DFT results

- NiPdCaP2 (space group I-4m2), (100) slab, slab thickness = 4.0 Å: PBEsol+DMFT electronic specific-heat coefficient γ 4.230 mJ/(mol K²)
- L21 GaNi2V: PBEsol+DMFT electronic specific-heat coefficient γ 10.028 mJ/(mol K²)
- CrV3P4 (space group Pm), on the lattice of CrMn3P4: PBEsol+DMFT electronic specific-heat coefficient γ 14.536 mJ/(mol K²)
- Mg2YCo2 (space group I4/mmm): PBEsol+DMFT electronic specific-heat coefficient γ 54.40 mJ/(mol K²)
- Sc3CoCu2 (space group P4/mmm): PBEsol+DMFT electronic specific-heat coefficient γ 13.602 mJ/(mol K²)
- VHfSe3Te (space group Pm): PBEsol+DMFT electronic specific-heat coefficient γ 41.718 mJ/(mol K²)
- TiWO4 (space group I4_1md): PBEsol+DMFT electronic specific-heat coefficient γ 8.574 mJ/(mol K²)
- Mg2NiCu (space group Fm-3m): PBEsol+DMFT electronic specific-heat coefficient γ 4.320 mJ/(mol K²)
- Mo4NbN4 (space group I4/m): PBEsol+DMFT electronic specific-heat coefficient γ 7.317 mJ/(mol K²)
- Bi8AuZnRh2 (space group I4/mmm): PBEsol+DMFT electronic specific-heat coefficient γ 12.82 mJ/(mol K²)
- V4SiSe8 (space group F-43m), (001) slab, slab thickness = 5.0 Å: PBEsol+DMFT electronic specific-heat coefficient γ 126.01 mJ/(mol K²)
- CoB (space group Pnma), -0.75% equibiaxial strain in (100): PBEsol+DMFT electronic specific-heat coefficient γ 0.970 mJ/(mol K²) [expt.: unstrained CoB (Pnma): Sommerfeld coefficient = 0.66 mJ/(mol K²)]
- NiPd2Si4 (space group C2/m), uniaxial strain ε = -0.8% along [100]: PBEsol+DMFT electronic specific-heat coefficient γ 5.600 mJ/(mol K²)
- Al6Mn (space group Cmcm), uniaxial strain ε = -0.75% along [001]: PBEsol+DMFT electronic specific-heat coefficient γ 5.397 mJ/(mol K²)
- Al3Co (space group P6_3/mmc), (0001) slab, slab thickness = 7.5 Å: PBEsol+DMFT electronic specific-heat coefficient γ 5.232 mJ/(mol K²)
- VInSe2 (space group P-6m2): PBEsol+DMFT electronic specific-heat coefficient γ 5.884 mJ/(mol K²)
- Ti2TaN3 (space group P6_3mc): PBEsol+DMFT electronic specific-heat coefficient γ 4.242 mJ/(mol K²)
- B2 AlRh (space group Pm-3m), +2% equibiaxial strain in (111): PBEsol+DMFT electronic specific-heat coefficient γ 1.254 mJ/(mol K²)
- NbIn (space group P21/m): PBEsol+DMFT electronic specific-heat coefficient γ 1.828 mJ/(mol K²)
- W2V2SSe7 (space group P3m1): PBEsol+DMFT electronic specific-heat coefficient γ 30.35 mJ/(mol K²)
- V2Sn (space group I4/mmm), +1.5% biaxial strain in the (001) plane: PBEsol+DMFT electronic specific-heat coefficient γ 7.191 mJ/(mol K²)
- NiCo2Sc3 (space group P4/mmm): PBEsol+DMFT electronic specific-heat coefficient γ 17.208 mJ/(mol K²)
- Al2PtCo3Cu2 (space group Pmmm), keeping the Ir2Co3PtAl2 lattice: PBEsol+DMFT electronic specific-heat coefficient γ 82.32 mJ/(mol K²)
- NiFe2Mn (space group I4/mmm): PBEsol+DMFT electronic specific-heat coefficient γ 60.72 mJ/(mol K²)
- LaIrNi2 (space group R3m), (11-20) surface, 8.4 Å film: PBEsol+DMFT electronic specific-heat coefficient γ 22.556 mJ/(mol K²)
- ZnPtCoTa (space group I-4m2): PBEsol+DMFT electronic specific-heat coefficient γ 4.440 mJ/(mol K²)
- Ti4GeC2S (space group P-6m2): PBEsol+DMFT electronic specific-heat coefficient γ 9.248 mJ/(mol K²)
- RuBaPF (space group P4/nmm), uniaxial [100] strain of +2%, laterally clamped: PBEsol+DMFT electronic specific-heat coefficient γ 3.948 mJ/(mol K²)
- MoTi4C2N3 (space group R3m): PBEsol+DMFT electronic specific-heat coefficient γ 9.58 mJ/(mol K²)
- SrNiPtSn2 (space group P4/nmm): PBEsol+DMFT electronic specific-heat coefficient γ 6.595 mJ/(mol K²)
- AlCo3Ti2 (space group Cmmm), (100) slab, slab thickness = 6.2 Å: PBEsol+DMFT electronic specific-heat coefficient γ 19.110 mJ/(mol K²)
- AlCr4Mo (space group F-43m), uniaxial strain ε = -0.75% along [110]: PBEsol+DMFT electronic specific-heat coefficient γ 10.788 mJ/(mol K²)